Computed values

With DFT (r2SCAN), we obtain for PdGaSn [Pnma] a resistivity times mean free path along worst axis of 18.1 ×10⁻¹⁶ Ω m².